Calculated properties

- Ga6AlInO12 (space group P1): MACE-MPA-0 (machine-learned potential) volume of the unit cell (20 atoms) 224.2 Å³
- UNa₂SiO₆ (space group I4₁/acd): r²SCAN volume of the unit cell (Z = 16) 2229 Å³
- Y2Ge2O7 (space group C2/c): LDA volume of the unit cell 583.4 Å³, number of formula units Z 4, volume per atom 13.26 Å³
- In3Ga2Al3N8 (space group P3m1): PBEsol volume of the unit cell 200.2 Å³, number of formula units Z 1, volume per atom 12.51 Å³
- RhRuCaP₂ (space group I4̄m2): HSE06 volume of the unit cell (10 atoms) 155.3 Å³
- Ga₃P₂As (space group I4̄m2): PET-OMAD-S (machine-learned potential) volume of the unit cell 251.2 Å³, number of formula units Z 2, volume per atom 20.94 Å³
- PbMn2ZrO6 (space group Pmc21): r2SCAN+rVV10 volume of the unit cell 225.4 Å³, number of atoms in the cell 20, volume per atom 11.27 Å³
- SnPbCa₂Sr₄O₂ (space group P4/mmm): r²SCAN volume of the unit cell (10 atoms) 258.3 Å³
- Zn₂Sr (space group P4/nmm): PBEsol volume of the unit cell (Z = 2) 142.9 Å³
- Sr2TiTaO6 (space group I4/m): r2SCAN+D3 volume of the unit cell 248.4 Å³, number of formula units Z 2
- CdZnSSe (space group P3m1): PBE volume of the unit cell (8 atoms) 200.0 Å³, volume per atom 25.00 Å³
- CdCu (space group Pnma): SevenNet-0 (machine-learned potential) volume of the unit cell 131.7 Å³, number of formula units Z 4
- Ag2As2S3Te3 (space group Cm): MACE-MPA-0 (machine-learned potential) volume of the unit cell 602.7 Å³, number of atoms in the cell 20
- caledonite Pb₅Cu₂(CO₃)(SO₄)₃(OH)₆: r²SCAN volume of the unit cell (Z = 2) 953.8 Å³
- IrSnS (space group P2₁/c): r²SCAN volume of the unit cell (Z = 4) 228.1 Å³
- C14 Al₂Hf: r2SCAN+rVV10 volume of the unit cell (12 atoms) 203.9 Å³
- ordered Hf₀.₅Zr₀.₅SeTe (space group P2/m): BEEF-vdW volume of the unit cell (6 atoms) 180.7 Å³
- Zn4SSe3 (space group Cm): PET-MAD-S 1.6 (machine-learned potential) volume of the unit cell 351.6 Å³, number of formula units Z 2
- LuScF6 (space group P-3m1): WC volume of the unit cell (8 atoms) 99.79 Å³
- InN (space group F-43m): PBEsol volume of the unit cell 123.4 Å³, number of atoms in the cell 8
- InS (space group C2/m): PBE+D3 (remark: doubtful: it relaxed to a cell whose proportions differ from the given one's by over 8%) volume of the unit cell (Z = 4) 198.3 Å³
- In₂S (space group P3̄m1): r2SCAN+D3(BJ) volume of the unit cell (3 atoms) 74.80 Å³
- NbTiC₂ (space group R3m): LDA volume of the unit cell (hexagonal axes) 126.1 Å³, number of formula units Z 3, volume per atom 10.51 Å³
- LaCr4C4 (space group I4/m): r²SCAN volume of the unit cell (18 atoms) 207.9 Å³